Sr2IrNiO6 (I4/m) was studied in optB88-vdW (remark: other calculations of this phase find no net moment), where its magnetic moment equals 4.85 μB per formula unit.
MnAs (Pnma, no. 62) was studied in DFT (LDA), where its magnetic moment equals 1.50 μB per formula unit.
Within rVV10, ZrV2S5Te (P3m1, no. 156) (remark: another spin order may be lower) is found to have a magnetic moment of 1.7 μB per formula unit.
Within DFT-r2SCAN, NaVWO6 (P3) is found to have a magnetic moment of 0.00 μB per formula unit.
V2CrCa2O9 (P2_1, no. 4) was studied in PBE+U (remark: another spin order may be lower), where its magnetic moment equals 2.00 μB per formula unit.
CaCu3Ge4O12 (Im-3) was studied in DFT-r2SCAN, where its magnetic moment equals 3.0 μB per formula unit.
Within r2SCAN+rVV10, CdI2-type SnSe2 is found to have a magnetic moment of 0.00 μB per formula unit.
CdPt4Co (P4/mmm, no. 123) was studied in DFT-PBEsol (remark: another spin order may be lower), where its magnetic moment equals 2.70 μB per formula unit.